Simulation summary

- Li$_{2}$Se$_{3}$Sn$_{2}$ [C2/m]: AMSET without the carriers' screening of phonons (r²SCAN's bands fitted to HSE06's, with spin-orbit coupling) POP share of the total electron scattering rate at 600 K (pure crystal) 99 %, AMSET n-type PF_best/PF_worst at 600 K and the optimal doping for the best axis 2.7, maximum n-type power factor along the best axis at 600 K (AMSET) 4.3 μW/(cm K²), electrical conductivity σ calculated with AMSET for 10¹⁹ cm⁻³ electron doping at 600 K 48 S/cm, μ$_{n}$ from AMSET at 600 K and 10¹⁹ electrons/cm³ 30 cm²/Vs